compound  symmetry  case  functional  minimum optical phonon frequency ω_min at the Γ point (imaginary modes negative) [cm-1]
rhombohedral Ca2Co3Au  R-3m, No. 166  +2% biaxial strain in the (10-10) plane  CHGNet 0.3.0 (machine-learned potential)  -72.24